* monoclinic Mg4IrAg (C2/m): r2SCAN mean Bader basin volume (Mg) 7.2 Å³, mean Bader basin volume (Ir) 43.5 Å³, mean Bader basin volume (Ag) 35.8 Å³
* NaLiTa2Se4 (P-3m1): r2SCAN mean Bader basin volume (Na) 9.0 Å³, mean Bader basin volume (Li) 3.6 Å³, mean Bader basin volume (Ta) 15.1 Å³, mean Bader basin volume (Se) 27.5 Å³
* orthorhombic rubidium lead iodide (RbPbI3) (Pnma): r2SCAN+rVV10 mean Bader basin volume (Rb) 30.3 Å³, mean Bader basin volume (Pb) 26.9 Å³, mean Bader basin volume (I) 51.5 Å³
* monoclinic Y3RuGa3 (C2/m): r2SCAN mean Bader basin volume (Y) 17.2 Å³, mean Bader basin volume (Ru) 24.9 Å³, mean Bader basin volume (Ga) 25.6 Å³
* tetragonal YbCuAs2 (P4/nmm): r2SCAN mean Bader basin volume (Yb) 15.2 Å³, mean Bader basin volume (Cu) 12.8 Å³, mean Bader basin volume (As) 23.0 Å³
* orthorhombic V3ZnN (Cmcm): r2SCAN mean Bader basin volume (V) 11.0 Å³, mean Bader basin volume (Zn) 16.2 Å³, mean Bader basin volume (N) 9.6 Å³
* monoclinic MgNi2In2 (P2_1/m): r2SCAN mean Bader basin volume (Mg) 6.2 Å³, mean Bader basin volume (Ni) 18.1 Å³, mean Bader basin volume (In) 21.7 Å³
* tetragonal Lu2PoO2 (I4/mmm): r2SCAN mean Bader basin volume (Lu) 13.5 Å³, mean Bader basin volume (Po) 41.2 Å³, mean Bader basin volume (O) 12.7 Å³
* monoclinic ordered CoSn0.5Ge0.5 (P2_1/c): r2SCAN mean Bader basin volume (Co) 12.6 Å³, mean Bader basin volume (Sn) 18.5 Å³, mean Bader basin volume (Ge) 14.5 Å³
* Hf2Pd3 (Cmcm): r2SCAN mean Bader basin volume (Hf) 13.4 Å³, mean Bader basin volume (Pd) 20.0 Å³
* Sc2PtGa8 (P4/mmm): r2SCAN mean Bader basin volume (Sc) 11.3 Å³, mean Bader basin volume (Pt) 22.5 Å³, mean Bader basin volume (Ga) 17.9 Å³
* tetragonal WFe2Ir (I-4m2): r2SCAN mean Bader basin volume (W) 14.1 Å³, mean Bader basin volume (Fe) 10.6 Å³, mean Bader basin volume (Ir) 18.1 Å³
* rhombohedral MgAu4ZnAl2 (R-3m): r2SCAN mean Bader basin volume (Mg) 5.3 Å³, mean Bader basin volume (Au) 24.4 Å³, mean Bader basin volume (Zn) 11.3 Å³, mean Bader basin volume (Al) 7.9 Å³
* FrCl4F (C2/m): r2SCAN+rVV10 mean Bader basin volume (Fr) 42.1 Å³, mean Bader basin volume (Cl) 29.1 Å³, mean Bader basin volume (F) 16.0 Å³
* trigonal Y2HfRh3 (P-3m1): r2SCAN mean Bader basin volume (Y) 14.0 Å³, mean Bader basin volume (Hf) 14.5 Å³, mean Bader basin volume (Rh) 23.8 Å³
* LaAu2Ge3 (I4/mmm): r2SCAN mean Bader basin volume (La) 22.2 Å³, mean Bader basin volume (Au) 23.1 Å³, mean Bader basin volume (Ge) 19.5 Å³
* orthorhombic LaPdPt (Imma): r2SCAN mean Bader basin volume (La) 20.2 Å³, mean Bader basin volume (Pd) 18.4 Å³, mean Bader basin volume (Pt) 21.2 Å³
* hexagonal NbPtSi (P-62m): r2SCAN mean Bader basin volume (Nb) 13.7 Å³, mean Bader basin volume (Pt) 20.1 Å³, mean Bader basin volume (Si) 11.9 Å³
* monoclinic Ca2ZnAl3 (Cm): r2SCAN mean Bader basin volume (Ca) 14.8 Å³, mean Bader basin volume (Zn) 27.0 Å³, mean Bader basin volume (Al) 25.2 Å³
* tetragonal Ca4MgAg5 (P4/mmm): r2SCAN mean Bader basin volume (Ca) 14.9 Å³, mean Bader basin volume (Mg) 7.5 Å³, mean Bader basin volume (Ag) 33.8 Å³
* Cs2ReIBr5 (I4mm): r2SCAN+rVV10 mean Bader basin volume (Cs) 37.0 Å³, mean Bader basin volume (Re) 15.3 Å³, mean Bader basin volume (I) 42.8 Å³, mean Bader basin volume (Br) 36.4 Å³
* NaBr3 (Pnma): r2SCAN+rVV10 mean Bader basin volume (Na) 10.3 Å³, mean Bader basin volume (Br) 36.8 Å³
* monoclinic Ti6CP2 (C2/m): r2SCAN mean Bader basin volume (Ti) 11.9 Å³, mean Bader basin volume (C) 13.2 Å³, mean Bader basin volume (P) 20.9 Å³
* Sr2Au5Ga3 (Ibam): r2SCAN mean Bader basin volume (Sr) 18.7 Å³, mean Bader basin volume (Au) 26.2 Å³, mean Bader basin volume (Ga) 16.1 Å³
* orthorhombic ZrNiSi2 (Cmcm): r2SCAN mean Bader basin volume (Zr) 14.0 Å³, mean Bader basin volume (Ni) 14.7 Å³, mean Bader basin volume (Si) 14.7 Å³
* monoclinic C12H8Cl2MnN4 (P2_1/c): r2SCAN+rVV10 mean Bader basin volume (Mn) 10.9 Å³, mean Bader basin volume (C) 10.2 Å³, mean Bader basin volume (N) 18.3 Å³, mean Bader basin volume (H) 5.8 Å³, mean Bader basin volume (Cl) 29.1 Å³
* rhombohedral Rb2Rh(IO3)6 (R-3): r2SCAN mean Bader basin volume (Rb) 24.6 Å³, mean Bader basin volume (Rh) 10.8 Å³, mean Bader basin volume (I) 16.6 Å³, mean Bader basin volume (O) 15.1 Å³
* cubic Ca6Ag16P (Im-3m): r2SCAN mean Bader basin volume (Ca) 14.7 Å³, mean Bader basin volume (Ag) 22.9 Å³, mean Bader basin volume (P) 38.9 Å³
* monoclinic MnFeSb6 (C2/m): r2SCAN+rVV10 mean Bader basin volume (Mn) 13.8 Å³, mean Bader basin volume (Fe) 13.4 Å³, mean Bader basin volume (Sb) 28.3 Å³
* monoclinic CsB3O3F2(OH)2 (P2_1/c): r2SCAN mean Bader basin volume (Cs) 36.3 Å³, mean Bader basin volume (H) 1.9 Å³, mean Bader basin volume (B) 1.4 Å³, mean Bader basin volume (O) 17.6 Å³, mean Bader basin volume (F) 16.0 Å³
* orthorhombic ordered SrSn0.25Si0.75 (Pmm2): r2SCAN mean Bader basin volume (Sr) 21.7 Å³, mean Bader basin volume (Sn) 40.9 Å³, mean Bader basin volume (Si) 36.1 Å³
* hexagonal Sc4SiN2S (P-6m2): r2SCAN mean Bader basin volume (Sc) 9.9 Å³, mean Bader basin volume (Si) 26.4 Å³, mean Bader basin volume (N) 15.0 Å³, mean Bader basin volume (S) 21.7 Å³